With r2SCAN+rVV10, we obtain for C2H8I2N4S2 in C2/c a bulk modulus of 15 GPa.
Calculations on a neutral Mg vacancy in Mg3NF3 in Pm-3m (Mg-rich) with DFT (r2SCAN) yield a formation energy of 5.85 eV.
Calculations on crystalline Ru3Tl on amorphous HfO2 with DFT (r2SCAN) (remark: a learned potential made the glass; this method failed its lab check) yield an effective work function of 4.505 eV.
Calculations on Mg2NbMoO6 in R3 (at 300 K) with r2SCAN+U yield a lattice thermal conductivity (a) of 8.6 W/(m K), a lattice thermal conductivity (b) of 8.6 W/(m K) and a lattice thermal conductivity (c) of 9.5 W/(m K).
Calculations on ThCd3 intermetallic in P6_3/mmc with DFT (r2SCAN) yield a width of hyperbolic range of 0.00 eV and a mean interband ε2 from 800 to 2500 nm of 45.
Calculations on MgZn3Se4 (magnesium zinc selenide) in P-43m (at the lattice parameters of MgZn3S4) with DFT (r2SCAN) (remark: doubtful: two programs disagree under PBEsol) yield a lowest optical phonon at the zone centre (negative if imaginary) of 43.45 cm⁻¹.
With DFT (r2SCAN), we obtain for CsSc3Pt2Sn intermetallic in I4/mmm a formation energy of -0.89 eV/atom.
With DFT (r2SCAN), we obtain for BaZnO2 (barium zinc oxide) in Pnma (T/K = 300) a lattice thermal conductivity of 3.9 W/(m K), an isotopically pure lattice thermal conductivity of 3.9 W/(m K), a lattice thermal conductivity in 100 nm grains of 2.9 W/(m K), a lattice thermal diffusivity of 1.8 mm²/s, an isochoric heat capacity of 2.21 MJ/(m³ K) and a heat capacity weighted anharmonic linewidth percent of frequency of 3.8.
With r2SCAN+U, we obtain for La6PuO12 (lanthanum plutonium oxide) in R-3 a formation energy of -3.63 eV/atom.
With DFT (r2SCAN), we obtain for MnAlGe (manganese aluminum germanide) in Amm2 a formation energy of -0.08 eV/atom.
Calculations on AmP3O9 in C222_1 with DFT (r2SCAN) yield a formation energy of -2.59 eV/atom.
Calculations on Fe at the Sc position in Sc2SeS2 in Immm with r2SCAN with HSE06 band edges yield an emission width at 300 K (hole capture at charge -1) of 0.32 eV.
Calculations on WPt2Se3Te3 in Cm (at 4 GPa) with GAM yield a density of states within about 0.2 eV of the Fermi level of 0.621 states/eV per atom.
Calculations on VMoPtNi intermetallic in Pmmm with DFT (LDA) yield a volume of 13.0 Å³/atom.
With WC, we obtain for MgY3N (magnesium yttrium nitride) in Pm-3m (under biaxial strain of +3% in the (001) plane) (remark: doubtful: the average over energy may be far from the value at the Fermi level itself, and can even change the other way) a density of states within about 0.2 eV of the Fermi level of 0.961 states/eV per atom.
With hybrid DFT (HSE06), we obtain for the (001) surface of Tl2Se3 (thallium selenide) in C2/c (terminated by Se over Se and Tl, from the bulk band edges) a surface electron affinity of 4.08 eV.
Calculations on the SnSe2/ZrNBr vdW heterojunction with r2SCAN+rVV10 with HSE06 band edges yield an electron barrier from the lower sheet into the upper of -0.631 eV.
With r2SCAN+rVV10, we obtain for Sr5Ge2Te2 in Cmce an energy above hull of 0.0 meV/atom, a cohesive energy of 3.85 eV/atom, a density of 4.74 g/cm³ and a formation energy with spin-orbit coupling of -1.312 eV/atom.
With r2SCAN+rVV10, we obtain for the rhombohedral YOF(0001)/trigonal Sm2O2S(0001) interface a work of separation of 1.77 J/m², a shortest distance across of 2.28 Å and an interface dipole of 0.715 eV.
Calculations on SrTiGeO5 in P2_1/c with DFT (r2SCAN) yield a distance to the next valence band of 0.00 eV.
Calculations on Nb12PtAu3 intermetallic in Pmmm with DFT (r2SCAN) yield a permittivity at 633 nm (ε1) of -6.4 and a permittivity at 633 nm (ε2) of 32.
With DFT (r2SCAN), we obtain for NiPd4Au intermetallic in Pmmm a reflectance (450 nm) of 60 %, a reflectance (550 nm) of 64 %, a reflectance (633 nm) of 67 % and a reflectance (650 nm) of 67 %.
Calculations on Sr2Pt3GaGe4 (strontium platinum gallium germanide) in P-4m2 with DFT (r2SCAN) yield an interband ε2 (3 eV) of 6.7 and an interband ε2 (5 eV) of 8.3.
Calculations on electrons in Lu2O2(O2) in C2/m with HSE06+SOC yield a Seebeck coefficient at 600 K (doping 1e+18 per cm³) of -797 μV/K, a Seebeck coefficient at 600 K (doping 1e+19 per cm³) of -599 μV/K, a Seebeck coefficient at 600 K (doping 1e+20 per cm³) of -401 μV/K and a Seebeck coefficient at 600 K (doping 1e+21 per cm³) of -205 μV/K.
With DFT (r2SCAN), we obtain for Sc6ZrIn5 in Immm a states at the Fermi level per eV per atom of its element (Sc 3d) of 0.96, a states at the Fermi level per eV per atom of its element (Zr 4d) of 1.66, a states at the Fermi level per eV per atom of its element (In 5s) of 0.013 and a states at the Fermi level per eV per atom of its element (In 5p) of 0.23.
Calculations on the XPS Sr 3d signal of β-Sr2SiO4 (reference: strontium, in space group 225) with DFT (r2SCAN) yield a binding energy from the valence band top of 131.43 eV, a binding energy shift of -2.77 eV, an initial state part of the shift of -4.76 eV and a screening part of the shift of 1.98 eV.
With hybrid DFT (HSE06), we obtain for the (10-17) surface of LiTbSe2 (lithium terbium selenide) in R-3m (terminated by half a plane of Li over Se, from the bulk band edges) (remark: 4f levels left out) a surface electron affinity of 3.17 eV.
With DFT (r2SCAN), we obtain for ScHfTaO6 (scandium hafnium tantalum oxide) in P4_2nm an elastic constant (C11) of 279 GPa, an elastic constant (C12) of 192 GPa, an elastic constant (C13) of 146 GPa, an elastic constant (C33) of 469 GPa, an elastic constant (C44) of 103 GPa and an elastic constant (C66) of 211 GPa.
Calculations on SrCaPd10 intermetallic in Pmmm with DFT (r2SCAN) yield a reflectance (450 nm) of 56 %, a reflectance (550 nm) of 61 %, a reflectance (633 nm) of 65 % and a reflectance (650 nm) of 65 %.
With r2SCAN with HSE06 band edges, we obtain for N at the O position in Ca4P6O19 in P-1 (2i position, fractional coordinates 0.39, 0.73, 0.72) a transition level above valence band (+1/0) of 0.25 eV, a transition level below conduction band (+1/0) of 7.19 eV, a transition level above valence band (0/-1) of 1.91 eV and a transition level below conduction band (0/-1) of 5.53 eV.
With derived from r2SCAN and from the RPA on formation and cohesion (on r2SCAN's orbitals), we obtain for orthorhombic LaGaO3 in Pnma an excess of the RPA's formation energy over the functional's of 0.01 eV per atom.
Calculations on ScAlIn in F-43m with SevenNet-l3i5 (machine-learned potential) yield a lowest optical phonon at the zone centre (negative if imaginary) of 157.5 cm⁻¹.